First-principles data

IrO₂(110)–1L phosphorene interface; r2SCAN+rVV10 (remark: the sheet didn't stay whole); ideal work of separation (unrelaxed): 2.29 J m⁻²; interfacial spacing: 1.37 Å; work function Φ of the contact: 6.00 eV; vacuum level shift on adding the 2D layer: -1.62 eV
In₅ZnZr₂ (Pbam, no. 55); r2SCAN; interband part of Im ε(ω) at a photon energy of 0.5 eV: 52; interband part of Im ε(ω) at a photon energy of 0.75 eV: 28; interband part of Im ε(ω) at a photon energy of 1 eV: 19; interband part of Im ε(ω) at a photon energy of 1.25 eV: 15; interband part of Im ε(ω) at a photon energy of 1.5 eV: 13; interband part of Im ε(ω) at a photon energy of 2 eV: 23
L10 FeNi (P4/mmm); r2SCAN; G: 83.3 GPa; elastic modulus (E): 219 GPa; negative ratio of transverse to axial strain: 0.31; volumetric mass density: 8.52 g/cm^3; bulk modulus B: 195 GPa; universal anisotropy: 1.7; vs observed: FeNi (tetrataenite, P4/mmm): density = 8.28 g/cm³
Cu2MgCr4S8 (R-3m), at 300 K; r2SCAN; 3rd-order/2nd-order force ratio in percent for thermal displacements with classical statistics: 16; four-phonon scattering as a percentage of all scattering of heat-carrying phonons: 14; percentage contribution of tunneling to thermal conductivity: 13
Sn₃In₂Mg₂ (Cmmm, no. 65); r2SCAN; Vzz at the Mg nucleus: 0.78 ×10²¹ V/m²; Mg quadrupolar asymmetry parameter ηQ: 0.19; magnitude of CQ(Mg): 3.76 MHz; highest zero-field quadrupole resonance frequency of the Mg nuclei: 1.12 MHz; Vzz at the In nucleus: -5.31 ×10²¹ V/m²; In quadrupolar asymmetry parameter ηQ: 0.03
HfMgN₂ (P3m1, no. 156); PBEsol; formation energy per atom: -1.51 eV/atom
V₃O₅F (Pmn2₁, no. 31); r2SCAN+U and HSE06; εs: 23.0
PrCd(110)/Bi₂Sn₂O₇(110) interface; r2SCAN+rVV10 with HSE06 band edges (remark: this method failed a lab check: a barrier's change between two metals on one substrate; 4f levels left out); p-type barrier height: 2.99 eV
Co2Pd3 (R-3m); r2SCAN; bandwidth of hyperbolic dispersion: 0.00 eV; mean interband ε″ (800–2500 nm): 54
EuCrO4 (I41/amd), at 300 K; r2SCAN; grain-interior phonon thermal conductivity parallel to a at 100 nm grain size: 3.8 W/m-K; phonon thermal conductivity in the b direction inside one 100 nm grain: 3.8 W/m-K; c-axis lattice thermal conductivity of a single 100 nm grain: 4.4 W/m-K
Mg₉Y (P6̄m2, no. 187); r2SCAN; formation energy per atom: 0.03 eV/atom
Sn₂PtZr₆ (P6̄2m, no. 189); r2SCAN; interband part of Im ε(ω) at a photon energy of 3 eV: 13; interband part of Im ε(ω) at a photon energy of 5 eV: 8.9
Ga₃IrSc₂ (Fmmm, no. 69); r2SCAN; interband part of Im ε(ω) at a photon energy of 0.5 eV: 47; interband part of Im ε(ω) at a photon energy of 0.75 eV: 34; interband part of Im ε(ω) at a photon energy of 1 eV: 26; interband part of Im ε(ω) at a photon energy of 1.25 eV: 24; interband part of Im ε(ω) at a photon energy of 1.5 eV: 22; interband part of Im ε(ω) at a photon energy of 2 eV: 23
CuPt₉Sb₂ (P4/mmm, no. 123); r2SCAN; plasma frequency ωp: 2.45 eV; Fermi-surface rms average of vF: 2.71 ×10⁵ m/s; λ × ρ0: 24.4 ×10⁻¹⁶ Ω m²; minimum plasma energy ħω_p: 2.16 eV; maximum plasma frequency: 2.58 eV; ρ × λ (best axis): 22.3 ×10⁻¹⁶ Ω m²
Fe₃Ge (Pm3̄m, no. 221); r2SCAN; bulk modulus B0: 170 GPa
Sc₂ZnSe₄ (R3m, no. 160), using the ZnIn₂Se₄ cell parameters; r2SCAN+D3(BJ); mean nearest-neighbour distance: 2.551 Å; mean first-shell distance at the Sc site: 2.670 Å